Simulation summary

## SiN2 (Pa-3), (001) plane strained biaxially by +1.2%
SCAN+rVV10 results
total energy per atom referenced to zero strain: 5.132 meV per atom
half-trace of the in-plane stress tensor (compression negative): 9.788 GPa

## Rb2LiCdF6 (Fm-3m), (001) plane strained biaxially by -1%
PET-MAD-S 1.6 (machine-learned potential) results
total energy per atom referenced to zero strain: 0.599 meV per atom
half-trace of the in-plane stress tensor (compression negative): -0.610 GPa

## c-BN, uniaxial strain ε = +2.4% along [111]
non-SCC DFTB (tight binding) results
total energy per atom referenced to zero strain: 6.884 meV per atom
stress along the uniaxial loading direction (positive for tension): 13.70 GPa

## ordered AlP0.625Sb0.375 (Pm), (010) plane strained biaxially by +1.5%
DFT (r2SCAN) results
total energy per atom referenced to zero strain: 5.082 meV per atom
half-trace of the in-plane stress tensor (compression negative): 2.281 GPa

## Ti4CoCu (P4/mmm), (110) plane strained biaxially by -0.5%
EAM (force field) results
remark: doubtful: it relaxed to a cell whose proportions differ from the given one's by over 8%
total energy per atom referenced to zero strain: 0.526 meV per atom
half-trace of the in-plane stress tensor (compression negative): -1.095 GPa

## HfPt2Se4Te2 (Cm), (001) plane strained biaxially by +1%
r2SCAN+D3(BJ) results
total energy per atom referenced to zero strain: 1.845 meV per atom
half-trace of the in-plane stress tensor (compression negative): 1.243 GPa

## K2TeBr4I2 (I4/m), (001) plane strained biaxially by +3%
PET-MAD-S 1.6 (machine-learned potential) results
total energy per atom referenced to zero strain: 2.787 meV per atom
half-trace of the in-plane stress tensor (compression negative): 0.346 GPa

## ordered Y2Hf0.5Zr0.5N3 (C2/m), (001) plane strained biaxially by -1.2%
PET-MAD-S 1.6 (machine-learned potential) results
total energy per atom referenced to zero strain: 4.779 meV per atom
half-trace of the in-plane stress tensor (compression negative): -4.814 GPa

## dhcp Pd, uniaxial strain ε = +0.8% along [11-20]
MEAM (force field) results
total energy per atom referenced to zero strain: 0.431 meV per atom
stress along the uniaxial loading direction (positive for tension): 1.146 GPa

## chalcostibite CuSbS2, -2.4% equibiaxial strain in (001), other strain components zero
WC results
total energy per atom referenced to zero strain: 11.23 meV per atom
half-trace of the in-plane stress tensor (compression negative): -3.887 GPa

## ordered Hg0.375Zn0.625S0.625Se0.375 (P3m1), +1% equibiaxial strain in (0001), other strain components zero
MACE-MPA-0 (machine-learned potential) results
total energy per atom referenced to zero strain: 1.700 meV per atom
half-trace of the in-plane stress tensor (compression negative): 1.114 GPa

## ordered AlP0.75As0.25 (P-4m2), uniaxial strain ε = +1.6% along [100]
DFT (PBEsol) results
total energy per atom referenced to zero strain: 1.901 meV per atom
stress along the uniaxial loading direction (positive for tension): 1.822 GPa

## W2AuPd3 (Pmm2), +1.6% uniaxial strain along [001]
CHGNet 0.3.0 (machine-learned potential) results
total energy per atom referenced to zero strain: 0.775 meV per atom
stress along the uniaxial loading direction (positive for tension): 0.911 GPa

## ordered Cs0.5K0.5BeBr3 (Cm), +1.5% equibiaxial strain in (100), other strain components zero
mBEEF results
total energy per atom referenced to zero strain: 1.271 meV per atom
half-trace of the in-plane stress tensor (compression negative): 0.500 GPa

## ordered Ta0.75Nb0.25FeCoGa (P-43m), +3% equibiaxial strain in (111), other strain components zero
DFT (PBEsol) results
remark: doubtful
total energy per atom referenced to zero strain: 34.70 meV per atom

## LiHSe (Cc), uniaxial strain ε = +0.8% along [001]
PET-OMat-S (machine-learned potential) results
total energy per atom referenced to zero strain: 0.089 meV per atom
stress along the uniaxial loading direction (positive for tension): 0.193 GPa

## BaCa2SeO6 (R-3), (0001) plane strained biaxially by +1%
DFT (r2SCAN) results
total energy per atom referenced to zero strain: 2.112 meV per atom
half-trace of the in-plane stress tensor (compression negative): 2.339 GPa

## ZrS (P4/nmm), +2% equibiaxial strain in (001), other strain components zero
PET-MAD-S 1.6 (machine-learned potential) results
remark: doubtful: it relaxed to a cell whose proportions differ from the given one's by over 8%
total energy per atom referenced to zero strain: 14.94 meV per atom
half-trace of the in-plane stress tensor (compression negative): 6.046 GPa

## stannite-type Cu2ZnGeTe4, uniaxial strain ε = -1.5% along [110]
MACE-MPA-0 (machine-learned potential) results
total energy per atom referenced to zero strain: 0.970 meV per atom
stress along the uniaxial loading direction (positive for tension): -0.729 GPa

## ordered In0.5Al0.5P0.5As0.5 (P3m1), +1.5% [1-100]/[0001] shear strain
DFT (PBEsol) results
total energy per atom referenced to zero strain: 0.463 meV per atom
shear stress: 0.411 GPa

## TmBi2O4Br (P4/mmm), (001) plane strained biaxially by +1.5%
MACE-MPA-0 (machine-learned potential) results
total energy per atom referenced to zero strain: 5.342 meV per atom
half-trace of the in-plane stress tensor (compression negative): 3.212 GPa

## Ga3VO7 (R3m), -1% biaxial strain in the (11-20) plane
DFT (r2SCAN) results
total energy per atom referenced to zero strain: 1.743 meV per atom
half-trace of the in-plane stress tensor (compression negative): -2.342 GPa

## AlSiP (P3m1), (0001) plane strained biaxially by -4.5%
DFT (PBEsol) results
total energy per atom referenced to zero strain: 53.93 meV per atom
half-trace of the in-plane stress tensor (compression negative): -9.859 GPa

## Ca3Mg (Cmcm), uniaxial strain ε = +0.75% along [001]
DFT (r2SCAN) results
remark: doubtful
total energy per atom referenced to zero strain: 0.234 meV per atom

## Ir6LiAl5 (Cmmm), uniaxial strain ε = +1.5% along [001]
DFT (PBEsol) results
remark: doubtful
total energy per atom referenced to zero strain: 2.858 meV per atom

## Ba2HfGeO6 (P4/mmm), under uniaxial strain of +2% in the [100] direction, other dimensions fixed
DFT (PBEsol) results
total energy per atom referenced to zero strain: 4.785 meV per atom
stress along the uniaxial loading direction (positive for tension): 5.622 GPa

## AgCuMgSnTe4 (I-4), uniaxial strain ε = +1% along [001]
DFT (PBEsol) results
total energy per atom referenced to zero strain: 0.262 meV per atom
stress along the uniaxial loading direction (positive for tension): 0.269 GPa

## ordered Cs0.5K0.5TiO6I (C2), (001) plane strained biaxially by +0.8%
PET-MAD-S 1.6+D3(BJ) (machine-learned potential) results
total energy per atom referenced to zero strain: 0.447 meV per atom
half-trace of the in-plane stress tensor (compression negative): 0.561 GPa

## NbAs (I41md), +1.8% shear strain between [100] and [001]
N12 results
total energy per atom referenced to zero strain: 1.388 meV per atom
shear stress: 1.596 GPa

## Rb2AgTlF6 (C2/m), uniaxial strain ε = -1% along [100]
PET-OMAD-S (machine-learned potential) results
total energy per atom referenced to zero strain: 0.152 meV per atom
stress along the uniaxial loading direction (positive for tension): -0.275 GPa

## Na2AgCl3 (Immm), (001) plane strained biaxially by -2%
DFT (r2SCAN) results
total energy per atom referenced to zero strain: 2.965 meV per atom
half-trace of the in-plane stress tensor (compression negative): -1.106 GPa

## Ba6Se3TeS2 (C2/m), -3% equibiaxial strain in (001), other strain components zero
PET-OMat-S (machine-learned potential) results
total energy per atom referenced to zero strain: 20.00 meV per atom
half-trace of the in-plane stress tensor (compression negative): -3.091 GPa